{"compound": "amorphous germanium-silicon-tellurium-sulfur (22 at.% Ge, 24 at.% Si, 6 at.% Te and 48 at.% S)", "method": "r²SCAN+rVV10", "remark": "a learned potential made the glass", "volumetric mass density [g cm⁻³]": 2.806, "E [GPa]": 21.691, "average coordination number": 2.890, "average distance between bonded atoms [angstrom]": 2.291, "formation energy [eV atom⁻¹]": -0.360}
{"compound": "ZnAgPS4", "space_group": "I-4", "system": "holes in the valence band", "method": "HSE06 with spin–orbit coupling", "absolute Seebeck coefficient S(T = 300 K) at doping level N = 1e+18 cm⁻³ [μV/K]": 578, "absolute Seebeck coefficient S(T = 300 K) at doping level N = 1e+19 cm⁻³ [μV/K]": 381, "absolute Seebeck coefficient S(T = 300 K) at doping level N = 1e+20 cm⁻³ [μV/K]": 198, "absolute Seebeck coefficient S(T = 300 K) at doping level N = 1e+21 cm⁻³ [μV/K]": 89}
{"compound": "CuGe2As3", "space_group": "Imm2", "method": "r2SCAN", "calculated bandgap [eV]": 0.00}
{"compound": "Nb3Sb2Te5", "space_group": "I-43m", "method": "r2SCAN", "energy separation ΔE to the next valence band [eV]": 0.00}
{"compound": "Sr2Sb2Se5", "space_group": "Ima2", "method": "r²SCAN+rVV10", "energy separation ΔE to the next valence band [eV]": 0.71}
{"compound": "TaAu", "space_group": "P4/nmm", "method": "MACE-MPA-0 (machine-learned potential)", "ΔH_f [eV atom⁻¹]": -0.08}
{"compound": "M-Ta3LiO8", "system": "Li_i defect", "method": "DD-RSH-CAM", "remark": "further charges may be stable", "(+/0) charge transition level above the VBM [eV]": 5.46, "donor ionization energy (+/0) [eV]": 0.62}
{"compound": "RhNiCoTi", "space_group": "Pmmm", "method": "r2SCAN", "Ti-3d N(E_F) per eV per Ti atom": 0.32, "Co-3d N(E_F) per eV per Co atom": 0.76, "Ni-3d N(E_F) per eV per Ni atom": 0.30, "Rh-4d N(E_F) per eV per Rh atom": 0.34}
{"compound": "ZrTi2Ni9", "space_group": "R3m", "method": "r2SCAN", "L*": 84, "a* value": -2, "CIELAB b*": 0.00, "CIELAB chroma C*": 2}
{"compound": "Y3Pd2AuIn3", "space_group": "P-62m", "method": "r2SCAN", "mean imaginary dielectric constant ε₂ due to interband transitions at wavelengths of 800 to 2500 nm": 24}
{"compound": "RhBaGe2", "space_group": "Cmcm", "method": "r2SCAN", "elastic stiffness constant C11 [GPa]": 115, "elastic stiffness constant C12 [GPa]": 46.9, "elastic stiffness constant C13 [GPa]": 50.3, "elastic stiffness constant C22 [GPa]": 137, "elastic stiffness constant C23 [GPa]": 74.6, "elastic stiffness constant C33 [GPa]": 110}
{"compound": "MoBaO3", "space_group": "R-3m", "system": "double counting: following, bands: r2scan, kelvin: 600", "method": "r²SCAN+DMFT at 600 K, paramagnetic", "DMFT spectral gap in the paramagnetic state [eV]": 0.0, "DMFT long-time local moment along one axis in the paramagnetic state, maximum over sites [μB]": 0.53, "largest instantaneous local magnetic moment along one axis from DMFT [μB]": 1.74}
{"compound": "C2F4", "space_group": "P21/c", "system": "at 2 GPa", "method": "HSE06+D3", "remark": "doubtful", "harmonic mean of the directional hole effective masses [m_0]": 4.233}
{"compound": "AsNO", "space_group": "P-4", "method": "r2SCAN", "ρ_calc [g cm⁻³]": 3.884, "average nearest-neighbor distance [angstrom]": 1.720, "unit-cell edge length a [angstrom]": 5.009, "c-axis length [angstrom]": 7.153, "average distance from the As site to its 4 nearest neighbors [angstrom]": 1.759}
{"compound": "monticellite (MgCaSiO4)", "method": "PBE0", "calculated bandgap [eV]": 7.26}
{"compound": "ScCuBe2Te4", "space_group": "I-42m", "method": "GAM", "direction-averaged optical dielectric constant": 9.152, "zero-frequency electronic refractive index (directional average)": 3.025}
{"compound": "ZnBa2O3", "space_group": "C2/c", "method": "r2SCAN", "bulk elastic modulus [GPa]": 83}
{"compound": "PdNi6Co", "space_group": "Fm-3m", "method": "r2SCAN", "volume per atom [Å^3/atom]": 11.2}
{"compound": "UAgBr6", "space_group": "C2", "method": "HSE06", "calculated bandgap [eV]": 2.31}
{"compound": "YScO4", "space_group": "Cm", "system": "at 3 GPa", "method": "PET-OMAD-S (machine-learned potential)", "remark": "without LO-TO splitting", "highest-frequency Γ mode without LO–TO splitting [cm⁻¹]": 907}
{"compound": "CuAu-ordered InCuSe2", "method": "r²SCAN+rVV10", "principal EFG component V_zz at the Cu site [×10²¹ V/m²]": -0.51, "Cu-site field-gradient asymmetry parameter": 0.00, "magnitude of the Cu quadrupole coupling constant [MHz]": 2.72, "highest Cu NQR frequency [MHz]": 1.36, "principal EFG component V_zz at the In site [×10²¹ V/m²]": -0.71, "In-site field-gradient asymmetry parameter": 0.00}
{"compound": "ZnV2O4", "space_group": "P1", "method": "HSE06", "calculated min. direct gap [eV]": 2.58}
{"compound": "LaLiCsCl5", "space_group": "C2/c", "method": "r²SCAN+rVV10 shifted to the HSE06 gap", "lowest photon energy with direct absorption coefficient α_dir ≥ 1 μm⁻¹ [eV]": 6.33, "calculated excess of the optical onset over the energy gap [eV]": 0.04, "lowest photon energy with direct absorption coefficient α_dir ≥ 10 μm⁻¹ [eV]": 6.47, "direct contribution to the absorption coefficient at 589 nm [per μm]": 0.00, "η_max of an ideal 0.5 μm thick solar cell (direct transitions only) [%]": 0.0}
{"compound": "Zn6Si2NF", "space_group": "Fm-3m", "method": "PET-MAD-S 1.6 (machine-learned potential)", "volume per atom [Å^3/atom]": 14.8}